Crystal	Space group	Method	Result
Ti$_{4}$CoNi$_{3}$Si$_{4}$	Pm	DFT-r2SCAN	cell volume V 154.9 Å³; number of formula units Z 1
PbMn$_{2}$F$_{6}$	P-31m	MACE-MPA-0 (machine-learned potential)	conventional cell volume 149.1 Å³; number of formula units Z 1
V$_{6}$W	P-1	DFT-PBEsol	unit cell volume (Z = 1) 93.47 Å³
KH3Se2O6	Pbcn	PBE0	volume of the unit cell (48 atoms) 687.8 Å³
In$_{2}$Ga$_{2}$AlAs$_{5}$	I-4m2	DFT-PBEsol	cell volume V 496.7 Å³; number of formula units Z 2; volume per atom 24.83 Å³
MnNi4Ge	F-43m	r2SCAN+rVV10	volume of the conventional unit cell 285.8 Å³; number of formula units Z 4
CoNiPd$_{2}$	P2/m	DFT-r2SCAN	volume of the conventional unit cell (Z = 4) 207.0 Å³
RbLiS	P4/nmm	DFT-r2SCAN	volume of the unit cell 141.5 Å³; number of formula units Z 2; volume per atom 23.58 Å³
GaO	Pnma	r2SCAN+rVV10	cell volume 194.4 Å³; number of atoms in the cell 16
RuAu$_{4}$Cu$_{3}$	Pmmm	HISS	cell volume 119.9 Å³; number of formula units Z 1
CaZnBi	I4/mmm	DFT-r2SCAN	unit cell volume 312.0 Å³; number of atoms in the cell 12
GaB$_{2}$N$_{2}$P	P3m1	PET-OMat-S (machine-learned potential)	cell volume 59.21 Å³; number of atoms in the cell 6
YPtGa$_{2}$Al$_{4}$	P4/mmm	DFT-r2SCAN	cell volume V 145.1 Å³; number of atoms in the cell 8
BaPtSi$_{3}$	I4mm	OFR2	cell volume 194.2 Å³; number of atoms in the cell 10
BiSb3Te3	R-3m	rVV10	unit-cell volume (hexagonal axes, 42 atoms) 1449 Å³; volume per atom 34.51 Å³
C$_{10}$H$_{14}$MgN$_{4}$O$_{8}$	P-1	rVV10	unit cell volume (Z = 1) 343.2 Å³